{"formula": "Hg2Zn2S3Te", "sg": "P3m1, #156", "xc": "PET-OMAD-S (machine-learned potential)", "volume of the unit cell [Å³]": 192.1, "number of formula units Z": 1, "volume per atom [Å³]": 24.02}
{"formula": "β-Si3N4", "sg": "P63/m", "xc": "GGA-PBEsol", "volume of the unit cell [Å³]": 147.9, "number of formula units Z": 2, "volume per atom [Å³]": 10.56}
{"formula": "C5H5Br3GaN", "sg": "P21/c", "xc": "HSE06+D3(BJ)", "volume of the unit cell [Å³]": 965.8, "number of formula units Z": 4, "volume per atom [Å³]": 16.10}
{"formula": "TiNi2Cu", "sg": "P4/mmm", "xc": "OFR2", "volume of the unit cell [Å³]": 47.55, "number of atoms in the cell": 4, "volume per atom [Å³]": 11.89}
{"formula": "HfTi7S8", "sg": "P-6m2, #187", "xc": "GFN1-xTB (tight binding)", "volume of the unit cell [Å³]": 262.1, "number of atoms in the cell": 16, "volume per atom [Å³]": 16.38}
{"formula": "ZrMoN2", "sg": "P-6m2, #187", "xc": "GGA-PBEsol", "volume of the unit cell (Z = 1) [Å³]": 50.26}
{"formula": "VWCN", "sg": "R3m, #160", "xc": "GGA-PBE", "volume of the unit cell (hexagonal axes, 12 atoms) [Å³]": 119.1}
{"formula": "PtGa5", "sg": "I4/mcm, #140", "xc": "r²SCAN", "volume of the unit cell [Å³]": 411.1, "number of atoms in the cell": 24}
{"formula": "Cs4Ac3YTe8", "sg": "C2/m, #12", "xc": "GGA-PBEsol", "volume of the unit cell (32 atoms) [Å³]": 1366}
{"formula": "Sr2Zn2Sb3As", "sg": "I4mm, #107", "xc": "GGA-PBE", "volume of the unit cell (16 atoms) [Å³]": 432.2}
{"formula": "Cu2GaAlSeS3", "sg": "P1, #1", "xc": "PET-OMAD-S+D3(BJ) (machine-learned potential)", "volume of the unit cell [Å³]": 146.7, "number of formula units Z": 1, "volume per atom [Å³]": 18.33}
{"formula": "K2TaNbO6", "sg": "P4/mmm, #123", "xc": "GGA-PBEsol", "volume of the unit cell [Å³]": 126.9, "number of formula units Z": 1, "volume per atom [Å³]": 12.69}